crystal; space group; case; theory; result
Mo2C(101) [Pbcn]/InSiTe3(0001) [P-31m] interface; -; -; r2SCAN+rVV10; "minimum atom–atom distance between film and substrate 2.46 angstrom; interface dipole potential -0.60 eV"
KBiTiVO6; Pma2; -; r2SCAN; net magnetization 0.00 μ_B/atom
Al4TeSeS2; R3m; pressure: 4 GPa; GW (G0W0 from r2SCAN); calculated smallest valence-to-conduction band gap at the same k-point 2.537 eV
ZnAg3; Pm-3m; -; PET-MAD-S 1.6 (machine-learned potential); wavenumber of the lowest-lying optical phonon at the Brillouin zone centre (negative if imaginary) 99.04 cm-1